Computed values

formula; space group; system; method; result
tetragonal NbPt; P4/mmm, tetragonal; keeping the NbRh lattice; WC; "DOS within ~0.2 eV of EF 0.729 states/eV per atom; mean Fermi velocity ⟨vF⟩ 5.751 10⁵ m/s"
tetragonal AsBr₂ClSr₃; P4/mmm, tetragonal; -; r2SCAN; volume per atom 34.1 Å³ per atom